SevenNet-l3i5+D3(BJ) (machine-learned potential) run on CuH [P63mc] finished: unit cell volume = 30.48 Å³, number of formula units Z = 2
LDA run on In2Sc3Sr3C2 [P-4m2, #115] finished: unit cell volume (Z = 1) = 229.0 Å³
r2SCAN+rVV10 run on ZrScSb2 [P4/mmm, #123] finished: unit-cell volume (4 atoms) = 99.32 Å³
SevenNet-l3i5 (machine-learned potential) run on Co5Ir [C2/m, #12] finished: volume of the unit cell = 139.3 Å³, number of atoms in the cell = 12, volume per atom = 11.60 Å³
GGA-PBE run on B2 RhAl [Pm-3m] finished: unit cell volume = 27.04 Å³, number of formula units Z = 1
GGA-PBEsol run on Al3Ga3In2N8 [Pm, #6] finished: conventional cell volume (16 atoms) = 192.0 Å³, volume per atom = 12.00 Å³
r²SCAN run on AgMg5Y4 [C2/m, #12] finished: volume of the conventional unit cell = 516.2 Å³, number of atoms in the cell = 20
r2SCAN+U run on calcium stannate (CaSnO3) [Pnma, #62] finished: unit cell volume = 247.4 Å³, number of atoms in the cell = 20